{"formula": "Ta3Au", "sg": "Pm-3n", "case": "fixed Hf3Au cell", "xc": "DFT-r2SCAN", "mean NN distance [Å]": 2.800, "⟨dNN⟩ (Ta site, 14-fold coordination) [Å]": 3.161}
{"formula": "monoclinic AlNbO4", "sg": "C2/m", "case": "strained +1.5% in shear between [100] and [010]", "xc": "DFT-HSE06", "mean NN distance [Å]": 1.854, "min. Nb–1NN distance [Å]": 1.780, "distance from niobium to the furthest atom in its first coordination sphere [Å]": 2.305}
{"formula": "TaIr", "sg": "Pmma", "case": "(100) surface, 20.6 Å film", "xc": "DFT-r2SCAN", "mean NN distance [Å]": 2.718, "film thickness t from the outermost nuclear positions [Å]": 18.50, "minimum distance between any two atoms [Å]": 2.651}
{"formula": "Ag2Cu3", "sg": "P4/nmm", "case": "(101) surface, 11.3 Å film", "xc": "DFT-r2SCAN", "mean NN distance [Å]": 2.558, "film thickness t from the outermost nuclear positions [Å]": 10.56, "minimum distance between any two atoms [Å]": 2.386}
{"formula": "LiBaBi", "sg": "P63/mmc", "case": "fixed LiBaSb cell", "xc": "DFT-r2SCAN", "mean NN distance [Å]": 3.113, "⟨dNN⟩ (Bi site, 3-fold coordination) [Å]": 2.842}
{"formula": "Ca3Ni4In4", "case": "(001)-oriented film, around 8 Å in thickness, indices relative to the ordered structure's axes, outermost In exchanged for Tl", "xc": "DFT-PBEsol", "mean NN distance [Å]": 2.660, "vertical distance between the top and bottom atoms [Å]": 7.206, "nearest-neighbour distance from a substitution site to the rest of the slab [Å]": 2.624}
{"formula": "Y4SnAsS2", "sg": "P2/m", "case": "fixed Y4SnSbS2 cell", "xc": "DFT-r2SCAN", "mean NN distance [Å]": 2.925, "⟨dNN⟩ (As site, 6-fold coordination) [Å]": 2.934}
{"formula": "HgMoO4", "sg": "C2/c", "case": "uniaxial ε_[100] = +2.4%, ε⊥ = 0", "xc": "DFT-r2SCAN", "mean NN distance [Å]": 1.855, "min. O–1NN distance [Å]": 1.722, "distance from oxygen to the furthest atom in its first coordination sphere [Å]": 2.435}
{"formula": "ReWCr10", "sg": "P-1", "case": "+3% biaxial strain in (001), no Poisson relaxation", "xc": "DFT-r2SCAN", "mean NN distance [Å]": 2.514, "min. Re–1NN distance [Å]": 2.570, "distance from rhenium to the furthest atom in its first coordination sphere [Å]": 2.980}
{"formula": "CdAuF5", "sg": "P-1", "case": "-2.25% biaxial strain in (001), no Poisson relaxation", "xc": "DFT-HSE06", "mean NN distance [Å]": 1.957, "min. Au–1NN distance [Å]": 1.915, "distance from gold to the furthest atom in its first coordination sphere [Å]": 1.922}
{"formula": "HfTaF6", "sg": "Fm-3m", "case": "on the lattice of HfVF6", "xc": "DFT-r2SCAN", "remark": "doubtful: a missing or small moment may come from starting with too little spin, or none", "mean NN distance [Å]": 2.010, "⟨dNN⟩ (Ta site, 6-fold coordination) [Å]": 2.049}
{"formula": "MnSn2", "sg": "I4/mcm", "case": "+2.4% biaxial strain in (110), no Poisson relaxation", "xc": "DFT-r2SCAN", "mean NN distance [Å]": 2.921, "min. Sn–1NN distance [Å]": 2.915, "distance from tin to the furthest atom in its first coordination sphere [Å]": 3.672}
{"formula": "Co2NiAl3", "sg": "P4/mmm", "case": "(110) surface plane, 8.0 Å thick", "xc": "DFT-r2SCAN", "mean NN distance [Å]": 2.409, "film thickness t from the outermost nuclear positions [Å]": 6.220, "minimum distance between any two atoms [Å]": 2.357}
{"formula": "GaAuTe2", "sg": "R-3m", "case": "on the lattice of ScAuTe2", "xc": "DFT-r2SCAN", "mean NN distance [Å]": 2.972, "⟨dNN⟩ (Ga site, 6-fold coordination) [Å]": 2.992}
{"formula": "TiMoReS6", "sg": "P3m1", "case": "fixed TiMoReSe6 cell", "xc": "r2SCAN+rVV10", "mean NN distance [Å]": 2.447, "⟨dNN⟩ (S site, 3-fold coordination) [Å]": 2.448}
{"formula": "AuAgIn2", "sg": "P3m1", "case": "fixed AuCuIn2 cell", "xc": "DFT-PBEsol", "mean NN distance [Å]": 2.784, "⟨dNN⟩ (Ag site, 6-fold coordination) [Å]": 2.790}